Computed values

indium titanium tantalum oxide InTiTaO6 [#14]; r2SCAN meta-GGA; cell volume V (36 atoms) 414.4 Å³; volume per atom 11.51 Å³
magnesium mercury zinc selenide MgHg2ZnSe4 [#121]; r2SCAN+rVV10; cell volume V (16 atoms) 423.4 Å³
Ra2Ni(OH)6 [#14]; r2SCAN+U; cell volume (30 atoms) 326.1 Å³; volume per atom 10.87 Å³
NaHgAsS3 [#9]; PET-MAD-S 1.6 (machine-learned potential); cell volume V 569.6 Å³; number of formula units Z 4
intermetallic BaSrCa4 [#10]; r2SCAN meta-GGA; volume of the unit cell (6 atoms) 292.2 Å³
ordered ScAl0.25Ga0.75 [#8]; PET-OMat-S (machine-learned potential); volume of the unit cell 321.0 Å³; number of atoms in the cell 16
Ni6SbTe2 [#107]; PET-OMAD-S (machine-learned potential); unit-cell volume 268.7 Å³; number of atoms in the cell 18
ThCr2Si2-type BaRh2As2; HISS; cell volume (10 atoms) 208.4 Å³; volume per atom 20.84 Å³
intermetallic TaCrIrNi [#47]; r2SCAN meta-GGA (remark: doubtful); volume of the unit cell (Z = 1) 55.22 Å³
Ba4Ge3S9Cl2 [#173]; HSE06 hybrid DFT; unit cell volume (36 atoms) 1042 Å³
Ca3PbH4 [P4/mmm]; r2SCAN meta-GGA; conventional cell volume 137.5 Å³; number of formula units Z 1
CaRuNiSi2 [I-4m2]; DFT-LDA; volume of the conventional unit cell (10 atoms) 153.1 Å³